First-principles data

Compound; Theory; Result
Ca in 100 nm of Ga21In15N36, doped to 3e16 cm⁻³; VASP (PBE+U); "level above the valence edge 0.4558 eV; log10 of the dark current -26.6 A/cm²"
Ba paired with O in Al11Ga25N36; VASP (PBE+U); "level above the valence edge 0.9503 eV; DLTS peak temperature 467 K; luminescence energy 2.45 eV; radiative electron capture coefficient 1.59 10⁻¹³ cm³/s"
Ba in a 30 nm thick Al5Ga17In14N36 layer; VASP (HSE06 on PBE+U geometries); "level above the valence edge 1.126 eV; barrier to electron capture 0.126 eV; log10 of the SRH lifetime -8.39 s; log10 of the internal quantum efficiency at 10 A/cm² -0.791 %"
Li paired with O in GaN; HSE06 with charge correction, and PBE+U band edges corrected to HSE06; level above the valence edge 0.9438 eV
C in a 4 nm thick Ga18In18N36 layer; VASP (HSE06 on PBE+U geometries); "level above the valence edge 0.8991 eV; log10 of the SRH lifetime -9.05 s; internal quantum efficiency at 1000 A/cm² 8.15 %"
C in Al24Ga12N36; VASP (PBE+U); "level above the valence edge 1.521 eV; barrier to hole capture 0.590 eV; radiative electron capture coefficient 0.500 10⁻¹³ cm³/s"
Ba paired with O in Al2Ga33In1N36; VASP (HSE06 on PBE+U geometries); "level above the valence edge 0.8968 eV; luminescence energy 1.89 eV; radiative electron capture coefficient 0.898 10⁻¹³ cm³/s"
Ca in Ga30In6N36; HSE06 with charge correction, and PBE+U band edges corrected to HSE06; "level above the valence edge 0.6295 eV; luminescence energy 1.45 eV"